At the r2SCAN level, Rb2V3O8 (P4bm) shows a unit cell volume (Z = 2) of 443.3 Å³.

At the PET-OMat-S (machine-learned potential) level, TaV2NbO10 (Amm2) shows a unit cell volume of 452.9 Å³ and a number of formula units Z of 2.

At the r2SCAN level, Cr3GaN (P-4m2) shows a cell volume V (5 atoms) of 62.70 Å³.

According to r2SCAN, SmLuO3 (Pnma) has a cell volume (Z = 4) of 278.4 Å³.

At the PET-OMat-S (machine-learned potential) level, TaOsFeZn (Imm2) shows a volume of the conventional unit cell (Z = 2) of 114.2 Å³.

According to PET-OMat (a learned potential that was trained on PBE), at its own relaxed structure and not DFT's, Y2C electride (R-3m) has a conventional cell volume (hexagonal axes, 9 atoms) of 206.2 Å³ and a volume per atom of 22.91 Å³.

At the MACE-MPA-0 (machine-learned potential) level, PbSnSeS (C2/m) shows a unit-cell volume of 441.1 Å³, a number of formula units Z of 4 and a volume per atom of 27.57 Å³.

At the r²SCAN+rVV10 level, SbOCl (C2/m) shows a unit cell volume of 258.7 Å³ and a number of atoms in the cell of 12.

According to r2SCAN, La11Ni4In9 (Cmmm) has a unit-cell volume of 1307 Å³ and a number of atoms in the cell of 48.

According to r2SCAN, LuTaO4 (Cmcm) has a unit cell volume of 373.8 Å³ and a number of atoms in the cell of 24.

At the r2SCAN level, Fe2PdPt (P4/mmm) shows a unit cell volume (4 atoms) of 55.20 Å³.

At the BEEF-vdW level, ZnTi2O4 (Fd-3m) (remark: doubtful: the cells may be in different spin or electronic states, so their differences needn't come from the stated change) shows a unit cell volume (Z = 8) of 627.3 Å³.